Simulation summary

When InHfSbO6 in P-31c (evaluated at temperature T = 600 K) is calculated with r²SCAN, the intragrain lattice thermal conductivity along a for a grain size of 100 nm is 3.4 W m-1 K-1, the lattice thermal conductivity κL of an individual 100 nm crystallite along the b axis is 3.4 W m-1 K-1 and the grain-interior phonon thermal conductivity parallel to c at 100 nm grain size is 3.0 W m-1 K-1. We ran r²SCAN on triclinic NdBO3 (evaluated at temperature T = 600 K) and found that its intragrain lattice thermal conductivity along a for a grain size of 100 nm is 1.4 W m-1 K-1, its lattice thermal conductivity κL of an individual 100 nm crystallite along the b axis is 1.4 W m-1 K-1 and its grain-interior phonon thermal conductivity parallel to c at 100 nm grain size is 1.5 W m-1 K-1.